DFT results

GAM predicts that hexagonal Zr₄C₂AsSe (P6̄m2, no. 187) has a volume of the conventional unit cell (Z = 1) of 131.7 Å³ and a volume per atom of 16.47 Å³.

DFT-PBEsol gives monoclinic ordered BaAl₁.₅In₀.₅Se₂Te₂ (Pm, no. 6) a unit cell volume of 447.6 Å³, a number of atoms in the cell of 14 and a volume per atom of 31.97 Å³.

DFT-PBEsol predicts that orthorhombic NbVB₂ (Amm2, no. 38) has a unit cell volume of 80.80 Å³ and a number of formula units Z of 2.

DFT (r2SCAN) gives Li2SiTe3 (Imm2) a unit cell volume (12 atoms) of 354.7 Å³.

hybrid DFT (HSE06) gives cubic Ta₄CoRh (F4̄3m, no. 216) (remark: not the ground state; doubtful) a unit-cell volume of 407.1 Å³ and a number of formula units Z of 4.

r²SCAN+U predicts that trigonal V₂Si₃O₉ (P321, no. 150) has a volume of the unit cell of 562.0 Å³ and a number of atoms in the cell of 42.

PET-OMat-S (machine-learned potential) predicts that Cr3Si-type V₃Ni has a volume of the unit cell of 101.4 Å³ and a number of formula units Z of 2.

HSE06+D3 gives orthorhombic (OF₂)(CF₄) (Imm2, no. 44) a cell volume V (16 atoms) of 298.4 Å³ and a volume per atom of 18.65 Å³.

DFT-PBE predicts that trigonal VCo₂Si₆ (P3̄m1, no. 164) has a unit cell volume (Z = 1) of 123.2 Å³.

DFT (r2SCAN) gives tetragonal BaLa₂PdO₅ (P4/mbm, no. 127) a unit-cell volume (18 atoms) of 281.2 Å³ and a volume per atom of 15.62 Å³.

DFT (r2SCAN) predicts that tetragonal YPt₂Al₂ (P4/nmm, no. 129) has a conventional cell volume (10 atoms) of 181.7 Å³.

DFT-PBEsol predicts that rock-salt calcium sulphide (Fm3̄m, no. 225) has a unit-cell volume of 178.6 Å³, a number of formula units Z of 4 and a volume per atom of 22.33 Å³.